InGa2AlSb4 (space group P1, No. 1) was studied in r2SCAN, where its cell volume V equals 244.1 Å³ and its number of formula units Z equals 1.
Lu3Pd2In3 (space group P-62m, No. 189) was studied in r2SCAN, where its cell volume V equals 176.6 Å³, its number of formula units Z equals 1 and its volume per atom equals 22.07 Å³.
Within r2SCAN, BaWF8 (space group P-42m) is found to have a cell volume V of 139.5 Å³, a number of formula units Z of 1 and a volume per atom of 13.95 Å³.
Within PBE, CaTiNi2Sb2 (space group P-4m2, No. 115) is found to have a cell volume V (Z = 1) of 117.0 Å³.
Within WC, Zn5SSe4 (space group I-4m2, No. 119) is found to have a cell volume V of 446.8 Å³ and a number of atoms in the cell of 20.
Within r2SCAN, sodium sulfite (Na2SO3) (space group P-3, No. 147) is found to have a cell volume V of 154.6 Å³ and a number of formula units Z of 2.
Within PBEsol, chalcopyrite copper gallium diselenide is found to have a cell volume V of 347.4 Å³ and a number of atoms in the cell of 16.
Within r2SCAN, Pt3Cu4 (space group R-3) is found to have a cell volume V (hexagonal axes) of 550.6 Å³, a number of formula units Z of 6 and a volume per atom of 13.11 Å³.
monoclinic iron(III) niobate (space group P2/c, No. 13) was studied in HSE06, where its cell volume V equals 129.8 Å³ and its number of atoms in the cell equals 12.
Within PBEsol, SnSiO4 (space group Pmmm) is found to have a cell volume V (12 atoms) of 121.6 Å³ and a volume per atom of 10.13 Å³.
Nb3W4Mo4 (space group C2/m, No. 12) was studied in r2SCAN, where its cell volume V equals 358.2 Å³ and its number of formula units Z equals 2.
SrSc4Pt5 (space group P4/mmm, No. 123) was studied in r2SCAN+rVV10, where its cell volume V (Z = 1) equals 187.0 Å³.
Within rSCAN, Al3AgSn (space group Cm, No. 8) is found to have a cell volume V of 187.4 Å³ and a number of atoms in the cell of 10.
Within PBE, cubic SrRuO3 (space group Pm-3m) is found to have a cell volume V (5 atoms) of 62.63 Å³.
Within HSE06, Li2GeTe3 (space group Imm2, No. 44) is found to have a cell volume V (12 atoms) of 362.0 Å³.
Co3Ni (space group P4/nmm, No. 129) was studied in r2SCAN, where its cell volume V (Z = 2) equals 85.84 Å³ and its volume per atom equals 10.73 Å³.